DFT results

r²SCAN gives beta-SDU a bulk modulus of 71 GPa. r²SCAN+U gives CaLaPuO6 [P-31c] a quadrupole coupling size (La) of 22.3 MHz, a highest NQR line (La) of 4.78 MHz, a field gradient Vzz (O) of 5.10 ×10²¹ V/m², a field gradient's asymmetry (O) of 0.07, a quadrupole coupling size (O) of 3.16 MHz and a highest NQR line (O) of 0.947 MHz. HSE predicts that Mo on La's site in amorphous La2O3 (mean over sites) (remark: this method failed its lab check; a learned potential made the glass) has an effective correlation energy U (charge +2) of 0.53 eV, an effective correlation energy U (charge +1) of 0.48 eV and an effective correlation energy U (charge 0) of 0.50 eV. r²SCAN gives FeRu<sub>2</sub>Zr<sub>3</sub> [#123] a bulk modulus of 170 GPa. EAM (force field) gives CoNiPt<sub>2</sub> [#10] a lowest optical phonon at the zone centre (negative if imaginary) of 71.57 cm⁻¹. r²SCAN+rVV10 predicts that cubic LaH<sub>2</sub>(111)/cubic PoO<sub>2</sub>(111) (remark: this method failed a lab check: work of separation) has a work of separation of 2.61 J/m². r²SCAN gives As<sub>2</sub>MgO<sub>6</sub> [#162] (uniaxially strained by -2.4% along [11-20]) an energy relative to the unstrained cell of 5.928 meV/atom and a uniaxial stress, positive in tension of -7.933 GPa. GGA-PBEsol predicts that BiSbSc<sub>2</sub> [#194] (+1% equibiaxial strain in (0001)) has a volume of 25.8 Å³ per atom. r²SCAN+rVV10 with HSE06 band edges gives R-3c AlF3(01-12) on Fm-3m RbBr(100) a valence offset (film less substrate) of -5.71 eV and a conduction offset (film less substrate) of -0.328 eV. r²SCAN+rVV10 shifted to the HSE06 gap predicts that AuCa<sub>2</sub>P [#160] has a computed onset above band gap of 0.42 eV, an onset of direct absorption at 10 per μm of 1.28 eV, a direct absorption at 589 nm of 13 per μm and an efficiency of an ideal solar cell 0.5 μm thick by direct absorption of 16.6 %. r²SCAN gives Sc<sub>2</sub>SeZn [#63] an electrons per atom (filled shells, Sc 3d) of 2.0, a band centre from the Fermi level (filled shells, Sc 3d) of -2.06 eV, an electrons per atom (filled shells, Zn 3d) of 9.9, a band centre from the Fermi level (filled shells, Zn 3d) of -7.25 eV, an electrons per atom (filled shells, Se 4p) of 4.8 and a band centre from the Fermi level (filled shells, Se 4p) of -4.90 eV. PET-OMat-S (machine-learned potential) predicts that BiO<sub>8</sub>SbV<sub>2</sub> [#3] (+3% equibiaxial strain in (100)) has an energy relative to the unstrained cell of 3.119 meV/atom and a mean in-plane stress, positive in tension of 0.832 GPa. r²SCAN gives NiZr<sub>4</sub> [#2] an absorption of a small sphere in water (400 to 700 nm) of 13 μm²/μm³ and an absorption of a small sphere in water (700 to 1350 nm) of 3.9 μm²/μm³. r²SCAN gives AuMn<sub>4</sub>S<sub>8</sub> [#216] an interband ε2 (3 eV) of 12 and an interband ε2 (5 eV) of 6.3. r²SCAN predicts that the (0001) facet of BPrPt<sub>4</sub> [#191] (3 Pt termination above PrB<sub>2</sub>) has a work function of 5.26 eV. r²SCAN+rVV10 with HSE06 band edges gives O on As's site in Ba2SrAs4 [Fdd2] (site 16b at 0.09 0.33 1.0) (remark: further charges may be stable) a zero phonon line (hole capture at charge -1) of 0.60 eV, a relaxation energy (hole capture at charge -1) of 0.28 eV, a classical barrier to nonradiative capture (hole capture at charge -1) of 0.09 eV and an emission peak if radiative (hole capture at charge -1) of 0.32 eV.